Simulation summary

## trigonal HfNbN (space group P3m1)
r2SCAN results
Nb quadrupolar coupling constant C_Q (absolute value): 35.4 MHz
highest NQR transition frequency for Nb: 5.90 MHz
V_zz at the N nucleus: -0.40 ×10²¹ V/m²
(V_xx − V_yy)/V_zz at the N site: 0.00
N quadrupolar coupling constant C_Q (absolute value): 0.197 MHz
highest NQR transition frequency for N: 0.148 MHz

## trigonal La₂Ni₄AlSi (space group P-3m1)
r2SCAN results
Al quadrupolar coupling constant C_Q (absolute value): 11.9 MHz
highest NQR transition frequency for Al: 3.56 MHz
V_zz at the Si nucleus: 3.13 ×10²¹ V/m²
(V_xx − V_yy)/V_zz at the Si site: 0.00

## ScMg5Pd2 (space group Immm)
r2SCAN results
Pd quadrupolar coupling constant C_Q (absolute value): 26.2 MHz
highest NQR transition frequency for Pd: 7.48 MHz

## orthorhombic CaAl₂SiN₄ (space group Pmn2₁)
r2SCAN results
Al quadrupolar coupling constant C_Q (absolute value): 4.85 MHz
highest NQR transition frequency for Al: 1.28 MHz
V_zz at the Si nucleus: -1.41 ×10²¹ V/m²
(V_xx − V_yy)/V_zz at the Si site: 0.61

## trigonal ScZrTi (space group P-3m1)
r2SCAN results
Zr quadrupolar coupling constant C_Q (absolute value): 20.5 MHz
highest NQR transition frequency for Zr: 6.15 MHz
V_zz at the Ti nucleus: 2.81 ×10²¹ V/m²
(V_xx − V_yy)/V_zz at the Ti site: 0.00
Ti quadrupolar coupling constant C_Q (absolute value): 16.8 MHz
highest NQR transition frequency for Ti: 3.59 MHz

## tetragonal Nb₂VSn (space group P4₂/mmc)
r2SCAN results
V quadrupolar coupling constant C_Q (absolute value): 0.546 MHz
highest NQR transition frequency for V: 0.117 MHz
V_zz at the Sn nucleus: 4.14 ×10²¹ V/m²
(V_xx − V_yy)/V_zz at the Sn site: 0.65

## monoclinic C₁₀H₁₄CuIS₂ (space group C2/m)
r2SCAN+rVV10 results
S quadrupolar coupling constant C_Q (absolute value): 38.5 MHz
highest NQR transition frequency for S: 20.5 MHz
V_zz at the I nucleus: 32.0 ×10²¹ V/m²
(V_xx − V_yy)/V_zz at the I site: 0.40
I quadrupolar coupling constant C_Q (absolute value): 532 MHz
highest NQR transition frequency for I: 155 MHz

## orthorhombic Rb₂GaAlS₄ (space group Fddd)
r2SCAN+rVV10 results
Ga quadrupolar coupling constant C_Q (absolute value): 7.66 MHz
highest NQR transition frequency for Ga: 3.87 MHz
V_zz at the Al nucleus: 0.42 ×10²¹ V/m²
(V_xx − V_yy)/V_zz at the Al site: 0.67
Al quadrupolar coupling constant C_Q (absolute value): 1.49 MHz
highest NQR transition frequency for Al: 0.416 MHz

## tetragonal Ir₃ZnGa₂ (space group P4/mmm)
r2SCAN results
Ga quadrupolar coupling constant C_Q (absolute value): 0.940 MHz
highest NQR transition frequency for Ga: 0.470 MHz

## rhombohedral Sr₆ScAl(BO₃)₆ (space group R-3)
r2SCAN results
Sc quadrupolar coupling constant C_Q (absolute value): 7.62 MHz
highest NQR transition frequency for Sc: 1.63 MHz
V_zz at the Al nucleus: -0.116 ×10²¹ V/m²
(V_xx − V_yy)/V_zz at the Al site: 0.00
Al quadrupolar coupling constant C_Q (absolute value): 0.411 MHz
highest NQR transition frequency for Al: 0.123 MHz

## tetragonal Zn₂InAl₂ (space group I4/mmm)
r2SCAN results
In quadrupolar coupling constant C_Q (absolute value): 29.9 MHz
highest NQR transition frequency for In: 4.98 MHz
V_zz at the Al nucleus: 0.67 ×10²¹ V/m²
(V_xx − V_yy)/V_zz at the Al site: 0.00
Al quadrupolar coupling constant C_Q (absolute value): 2.38 MHz
highest NQR transition frequency for Al: 0.715 MHz

## tetragonal Ag₂CdGeS₄ (space group I-42m)
r2SCAN results
Ge quadrupolar coupling constant C_Q (absolute value): 0.199 MHz
highest NQR transition frequency for Ge: 0.033 MHz
V_zz at the S nucleus: 13.1 ×10²¹ V/m²
(V_xx − V_yy)/V_zz at the S site: 0.42
S quadrupolar coupling constant C_Q (absolute value): 22.0 MHz
highest NQR transition frequency for S: 11.3 MHz

## Ni2SbAs (space group Pbcm)
r2SCAN results
As quadrupolar coupling constant C_Q (absolute value): 26.9 MHz
highest NQR transition frequency for As: 13.5 MHz

## rhombohedral CsNpI₆ (space group R-3m)
r2SCAN+U results
I quadrupolar coupling constant C_Q (absolute value): 335 MHz
highest NQR transition frequency for I: 95.7 MHz

## monoclinic PdV₂Te₆ (space group C2/m)
r2SCAN+rVV10 results
V quadrupolar coupling constant C_Q (absolute value): 1.53 MHz
highest NQR transition frequency for V: 0.321 MHz

## C16H10N2OS (space group P-1)
r2SCAN+rVV10 results
S quadrupolar coupling constant C_Q (absolute value): 32.7 MHz
highest NQR transition frequency for S: 18.4 MHz

## orthorhombic SrCa₂Rh (space group Pnma)
r2SCAN results
Ca quadrupolar coupling constant C_Q (absolute value): 2.66 MHz
highest NQR transition frequency for Ca: 0.564 MHz
V_zz at the Rh nucleus: 3.91 ×10²¹ V/m²
(V_xx − V_yy)/V_zz at the Rh site: 0.24

## monoclinic LiSr₂IO₆ (space group C2/m)
r2SCAN results
Sr quadrupolar coupling constant C_Q (absolute value): 12.1 MHz
highest NQR transition frequency for Sr: 1.96 MHz
V_zz at the I nucleus: 0.21 ×10²¹ V/m²
(V_xx − V_yy)/V_zz at the I site: 0.36
I quadrupolar coupling constant C_Q (absolute value): 3.45 MHz
highest NQR transition frequency for I: 1.01 MHz

## hexagonal Sr₂Mg₆In₃ (space group P-62m)
r2SCAN results
In quadrupolar coupling constant C_Q (absolute value): 82.2 MHz
highest NQR transition frequency for In: 13.3 MHz

## Sr4Bi2Sb (space group I-42d)
r2SCAN+rVV10 results
Bi quadrupolar coupling constant C_Q (absolute value): 145 MHz
highest NQR transition frequency for Bi: 23.8 MHz
V_zz at the Sb nucleus: 5.33 ×10²¹ V/m²
(V_xx − V_yy)/V_zz at the Sb site: 0.00
Sb quadrupolar coupling constant C_Q (absolute value): 70.0 MHz
highest NQR transition frequency for Sb: 21.0 MHz

## monoclinic KMgInP₂ (space group C2/m)
r2SCAN+rVV10 results
Mg quadrupolar coupling constant C_Q (absolute value): 4.24 MHz
highest NQR transition frequency for Mg: 1.22 MHz
V_zz at the In nucleus: 14.0 ×10²¹ V/m²
(V_xx − V_yy)/V_zz at the In site: 0.37
In quadrupolar coupling constant C_Q (absolute value): 261 MHz
highest NQR transition frequency for In: 42.9 MHz

## monoclinic CaCu(SeO₃)₂ (space group C2/c)
r2SCAN+U results
Cu quadrupolar coupling constant C_Q (absolute value): 45.9 MHz
highest NQR transition frequency for Cu: 23.0 MHz
V_zz at the Se nucleus: -34.9 ×10²¹ V/m²
(V_xx − V_yy)/V_zz at the Se site: 0.16

## cubic Sr₂CaRhO₆ (space group Fm-3m)
r2SCAN results
O quadrupolar coupling constant C_Q (absolute value): 3.66 MHz
highest NQR transition frequency for O: 1.10 MHz

## YRh4CuGa2 (space group P4/mmm)
r2SCAN results
Cu quadrupolar coupling constant C_Q (absolute value): 5.66 MHz
highest NQR transition frequency for Cu: 2.83 MHz